DFT results

Crystal; Symmetry; System; Theory; Remark; Result
BaPt₂CuAgAu; #66; 1 + 1 superlattice; PET-OMAD-S (machine-learned potential); -; elastic Debye temperature 223.1 K
RbKOsCl6; P312; -; r²SCAN+rVV10; -; "nearest neighbours (Os–Cl) 2.34 Å; nearest neighbours (K–Cl) 3.06 Å; nearest neighbours (Rb–Cl) 3.25 Å"
interface of CdₓMg₁₋ₓTe (x = 0.5625) with InSb (substrate: InSb(110)); -; -; HSE06 with spin–orbit coupling; -; "hole barrier from the first layer into the second -1.049 eV; theoretical first layer's gap 1.929 eV; theoretical second layer's gap 0.077 eV"
Tl₂ReO₂F₄; #12; -; r²SCAN+rVV10; -; "electron density of states mass 19 m_e; effective density of conduction states at 300 K 2.1e+21 per cm³; distance to the next conduction band of its spin 0.14 eV; hole mass 30 m_e; hole density of states mass 14 m_e; effective density of valence states at 300 K 1.3e+21 per cm³"
Rb₂NaMnF₆; #139; -; r²SCAN+U; -; "mean on site force constant (Rb) 43 N/m; mean on site force constant (Na) 65 N/m; mean on site force constant (Mn) 414 N/m; mean on site force constant (F) 92 N/m"
TaRh₂Ga; #139; -; PBEsol; -; "density of states within about 0.2 eV of the Fermi level 0.380 states/eV per atom; mean Fermi velocity 3.425 10⁵ m/s; shear modulus (Hill average) 80.75 GPa; Young's modulus (Hill average) 218.3 GPa; elastic constant C11 297.2 GPa; elastic constant C12 228.8 GPa"
YCoAl₂; #63; on the lattice of YCoIn2; SG4; -; density of states within about 0.2 eV of the Fermi level 0.680 states/eV per atom
ZnV2O2F8; P-1; electrons; r²SCAN with spin–orbit coupling; The electrons are so heavy that they may hop rather than move in bands, which the calculation assumes; "Seebeck coefficient at 900 K (doping 1e+18 per cm³) -864 μV/K; Seebeck coefficient at 900 K (doping 1e+19 per cm³) -665 μV/K; Seebeck coefficient at 900 K (doping 1e+20 per cm³) -467 μV/K; Seebeck coefficient at 900 K (doping 1e+21 per cm³) -266 μV/K"